Calculated properties

Task: estimate the DFT (PBE) result for zinc-blende GaSb (F-43m).
Answer: volume of the unit cell 240.3 Å³ and number of atoms in the cell 8

Task: estimate the HSE06 hybrid DFT result for In3 N2 P1 (Cmc2_1).
Answer: volume of the unit cell 438.7 Å³ and number of atoms in the cell 24

Q: What does PBE0 give for Cs1 Li1 S2 Zn1 (I-4m2)?
A: The unit cell volume (Z = 2) is 233.2 Å³ and the volume per atom is 23.32 Å³.

Task: estimate the RPBE result for Ag3CuIn8 (C222).
Answer: volume of the unit cell 574.5 Å³ and number of atoms in the cell 24

Task: estimate the DFT (PBEsol) result for Ga1 In4 Pt1 (P4/mmm).
Answer: volume of the unit cell (6 atoms) 136.6 Å³

Q: What does MACE-MPA-0 (machine-learned potential) give for Li3Sb (Fm-3m)?
A: The volume of the conventional unit cell (Z = 4) is 282.2 Å³ and the volume per atom is 17.63 Å³.

Task: estimate the r2SCAN meta-GGA result for Sr3GaO2 (Pmmn).
Answer: unit-cell volume (Z = 12) 1535 Å³

Q: What does DFT-LDA give for C1 Na1 P1 (Cc)?
A: The conventional cell volume (12 atoms) is 234.7 Å³.

Task: estimate the HSE06+D3(BJ) result for As3 P1 Te6 (Pm).
Answer: conventional cell volume 255.1 Å³ and number of formula units Z 1

Task: estimate the MACE-MPA-0+D3(BJ) (machine-learned potential) result for LuTa3O9 (Pnma).
Answer: volume of the unit cell 596.3 Å³ and number of formula units Z 4

Q: What does DFT (PBEsol) give for Br5 Cl1 Rb2 Sn1 (I4mm)?
A: The unit cell volume (Z = 2) is 587.8 Å³.

Q: What does DFT (PBEsol) give for copper cobalt tin sulphide (I-42m) (remark: not the ground state)?
A: The unit cell volume (Z = 2) is 298.4 Å³.

Q: What does r2SCAN meta-GGA give for SnPbGe2 (Cm)?
A: The cell volume V (Z = 6) is 725.1 Å³ and the volume per atom is 30.21 Å³.

Q: What does PET-OMat-S (machine-learned potential) give for Au3Cd4 (I4/mmm)?
A: The unit cell volume is 283.1 Å³ and the number of formula units Z is 2.

Q: What does DFT (PBEsol) give for Al3 Au1 Cu2 (P4/mmm)?
A: The unit-cell volume is 84.87 Å³ and the number of formula units Z is 1.

Q: What does rVV10 give for Mo1 S1 Se9 Ta4 (R3m)?
A: The cell volume (hexagonal axes, Z = 3) is 1000 Å³.